compound & space group & functional & result \\
\hline
CaPd4Au8 & I4/mmm & r²SCAN & volume of the unit cell (26 atoms) 472.2 Å³ \\
NbSSe7W3 & Pm & rev-vdW-DF2 & unit cell volume 249.0 Å³; number of formula units Z 1 \\